Calculated properties

Cd4GeSe6 in Cc | r²SCAN+rVV10 | elastic constant C11: 60.9 GPa | elastic constant C12: 29.2 GPa | elastic constant C13: 23.1 GPa | elastic constant C22: 59.5 GPa | elastic constant C23: 24.7 GPa | elastic constant C33: 65.9 GPa
sodium monosulfide (Na2S) in Pnma, p-type transport | r²SCAN with spin–orbit coupling | S at carrier concentration 1e+18 cm⁻³ and T = 900 K: 843 μV K⁻¹ | S at carrier concentration 1e+19 cm⁻³ and T = 900 K: 645 μV K⁻¹ | S at carrier concentration 1e+20 cm⁻³ and T = 900 K: 447 μV K⁻¹ | S at carrier concentration 1e+21 cm⁻³ and T = 900 K: 256 μV K⁻¹
CdZn3Se2STe in Cm | r2SCAN meta-GGA | cell volume per atom: 25 Å3/atom
MnGaNbO6 in P4_2nm, evaluated at temperature T = 600 K | r²SCAN+U | upper cut-off frequency enclosing 50% of the integrated spectral thermal conductivity κ(ω) for 100 nm grains: 107 cm-1 | upper cut-off frequency enclosing 90% of the integrated spectral thermal conductivity κ(ω) for 100 nm grains: 287 cm-1
NaBaVF6 in P312 | r²SCAN+U | shear elastic modulus: 18.6 GPa | Young's modulus: 49.9 GPa | Poisson's coefficient ν: 0.34 | mass per unit volume: 3.66 g/cm^3 | bulk modulus of elasticity: 51.6 GPa | elastic anisotropy index Aᵁ: 1.9
Ti3V2Si3 in P6_3/mcm | r2SCAN meta-GGA | magnitude of e²qQ/h at the V site: 3.97 MHz | highest NQR transition frequency for V: 0.851 MHz | Vzz at the Si nucleus: 3.13 ×10²¹ V/m² | EFG asymmetry (Si): 0.48
potassium hexafluororhodate(IV) (K2RhF6) in P-3m1 | r2SCAN meta-GGA | basal-plane hole effective mass: 8.0 m₀
Co5Pd(11-20) surface in P-3m1, 7.6 Å thin film | r2SCAN meta-GGA | surface formation energy: 2.1 J/m²
Dy2Fe14Al3 in R-3m | r2SCAN meta-GGA | cell volume per atom: 14 Å3/atom
PdPt15Cu4 in P4/mmm | r2SCAN meta-GGA | ε1 at 633 nm: -20 | dielectric loss factor ε″ at 633 nm wavelength: 22
BaMnGaF7 in C2/c | r²SCAN+U | E_above_hull: 0.0 meV/atom | mass per unit volume: 4.92 g/cm^3
C20H24As2Cl2O4S4 in P-1 | r²SCAN+rVV10 | As 4p electron count per atom (filled states): 2.3 | band center ε_4p − E_VBM of occupied As states: -3.94 eV | O 2p electron count per atom (filled states): 4.2 | band center ε_2p − E_VBM of occupied O states: -4.95 eV | S 3p electron count per atom (filled states): 4.1 | band center ε_3p − E_VBM of occupied S states: -2.83 eV